Compound, Symmetry, Case, Method, Remark, Result
Be2GeSiP4, I-4, As on Si's site, r²SCAN with HSE06 band edges, -, (+1/0) CTL above the VBM 1.41 eV; (+1/0) CTL below the CBM 0.17 eV
gurimite (barium orthovanadate), -, "substitutional C impurity at the O site, Wyckoff 6c, x = 0, y = 0, z = 0.33", r²SCAN with HSE06 band edges, -, (+1/−1) CTL above the VBM 3.50 eV; (+1/−1) CTL below the CBM 1.88 eV; (−1/−2) CTL above the VBM 3.94 eV; (−1/−2) CTL below the CBM 1.44 eV
tin niobate, C2/c, Sn-on-Nb antisite defect, hybrid DFT (HSE06), further charges may be stable, (0/−1) CTL above the VBM 0.34 eV; (0/−1) CTL below the CBM 2.16 eV
bismuth triiodide, P-31m, interstitial H, r²SCAN+rVV10 with HSE06 band edges, -, (+1/−1) CTL above the VBM 1.92 eV; (+1/−1) CTL below the CBM 0.96 eV
strontium imide, Pnma, substitutional Na impurity at the Sr site, r²SCAN with HSE06 band edges, further charges may be stable, (+1/−1) CTL above the VBM 0.33 eV; (+1/−1) CTL below the CBM 2.85 eV
bismuth arsenate, P21/c, O interstitial, r²SCAN with HSE06 band edges, further charges may be stable, (+2/0) CTL above the VBM 1.05 eV; (+2/0) CTL below the CBM 3.77 eV; (0/−2) CTL above the VBM 2.10 eV; (0/−2) CTL below the CBM 2.72 eV
indium gallium zinc oxide, R3m, substitutional Fe impurity at the Ga site, hybrid DFT (HSE06), -, (+1/0) CTL above the VBM 0.64 eV; (+1/0) CTL below the CBM 2.39 eV
scandium oxysulfide, P63/mmc, substitutional N impurity at the O site, r²SCAN with HSE06 band edges, further charges may be stable, (0/−1) CTL above the VBM 0.35 eV; (0/−1) CTL below the CBM 2.84 eV
YBiO3, R3c, O vacancy, hybrid DFT (HSE06), further charges may be stable, (+2/0) CTL above the VBM 2.44 eV; (+2/0) CTL below the CBM 1.87 eV
CaZn2As2, P-3m1, substitutional Li impurity at the Zn site, r²SCAN with HSE06 band edges, -, (0/−1) CTL above the VBM 0.01 eV; (0/−1) CTL below the CBM 1.27 eV
SrSeO3, P21/m, interstitial H, r²SCAN with HSE06 band edges, -, (+1/−1) CTL above the VBM 3.16 eV; (+1/−1) CTL below the CBM 1.99 eV
Ba2BN2F, Pnma, F vacancy, r²SCAN with HSE06 band edges, -, (+1/0) CTL above the VBM 2.25 eV; (+1/0) CTL below the CBM 1.44 eV; (0/−1) CTL above the VBM 3.60 eV; (0/−1) CTL below the CBM 0.09 eV
Ti2Ru3As2, R3m, "Se on As's site, site 3a at 0 0 0.74", DD-RSH-CAM, further charges may be stable, (+1/0) CTL above the VBM 0.57 eV; (+1/0) CTL below the CBM 0.00 eV
Sr(SCN)2, C2/c, interstitial H, hybrid DFT (HSE06), -, (+1/0) CTL above the VBM 2.39 eV; (+1/0) CTL below the CBM 2.62 eV; (0/−1) CTL above the VBM 2.49 eV; (0/−1) CTL below the CBM 2.52 eV
BiSiSe3, R-3, substitutional As impurity at the Se site, r²SCAN+rVV10 with HSE06 band edges, -, (0/−1) CTL above the VBM 0.02 eV; (0/−1) CTL below the CBM 1.28 eV
C9H5CrNO4, P21/c, N vacancy, hybrid DFT (HSE06), -, (0/−1) CTL above the VBM 1.88 eV; (0/−1) CTL below the CBM 0.82 eV
Ba4Ti3O10, Fmm2, "Ba vacancy, Wyckoff 8c, x = 0, y = 0.2, z = 0.0", r²SCAN with HSE06 band edges, further charges may be stable, (+2/0) CTL above the VBM 0.64 eV; (+2/0) CTL below the CBM 3.20 eV; (0/−2) CTL above the VBM 0.67 eV; (0/−2) CTL below the CBM 3.18 eV
alumotantite (aluminum tantalate), -, substitutional Ti impurity at the Ta site, r²SCAN with HSE06 band edges, further charges may be stable, (0/−1) CTL above the VBM 1.08 eV; (0/−1) CTL below the CBM 3.88 eV; (−1/−2) CTL above the VBM 4.58 eV; (−1/−2) CTL below the CBM 0.38 eV
diamond cubic silicon, Fd-3m, defect pair of Ge at a substitutional site and interstitial Cl, hybrid DFT (HSE06), at or just beyond a band edge in HSE06, (0/−1) CTL above the VBM 1.20 eV; (0/−1) CTL below the CBM -0.06 eV
Al4SnO7, Pmn21, "substitutional vanadium impurity at the Al site, 4b site (0.24, 0.67, 0.01)", hybrid DFT (HSE06), -, (+2/+1) CTL above the VBM 0.49 eV; (+2/+1) CTL below the CBM 4.17 eV; (+1/0) CTL above the VBM 1.55 eV; (+1/0) CTL below the CBM 3.12 eV; (0/−1) CTL above the VBM 4.31 eV; (0/−1) CTL below the CBM 0.36 eV
Sr3B6O11F2, P21, "B vacancy, on the 2a site, fractional coordinates 0.1, 0.86, 0.94", r²SCAN with HSE06 band edges, -, (+2/+1) CTL above the VBM 0.92 eV; (+2/+1) CTL below the CBM 6.32 eV; (+1/0) CTL above the VBM 2.11 eV; (+1/0) CTL below the CBM 5.13 eV; (−2/−3) CTL above the VBM 2.95 eV; (−2/−3) CTL below the CBM 4.29 eV
melt-quenched amorphous Al42.86O42.86N14.29, -, "substitutional C impurity at the N site, site average", DFT (r2SCAN), the same calculation in HSE06 failed its lab check in oxides; a learned potential made the glass, (+2/+1) CTL above the VBM 0.50 eV; (+1/0) CTL above the VBM 0.95 eV; (0/−1) CTL above the VBM 1.55 eV; (+2/0) CTL above the VBM 0.73 eV; (+1/−1) CTL above the VBM 1.25 eV
M-yttrium tantalate, -, substitutional Ti impurity at the Ta site, hybrid DFT (HSE06), further charges may be stable, (+2/+1) CTL above the VBM 0.59 eV; (+2/+1) CTL below the CBM 5.13 eV; (+1/−1) CTL above the VBM 1.01 eV; (+1/−1) CTL below the CBM 4.71 eV; (−1/−2) CTL above the VBM 4.94 eV; (−1/−2) CTL below the CBM 0.78 eV
Y4Al2O9, P21/c, interstitial H, r²SCAN with HSE06 band edges, -, (+1/−1) CTL above the VBM 3.91 eV; (+1/−1) CTL below the CBM 2.22 eV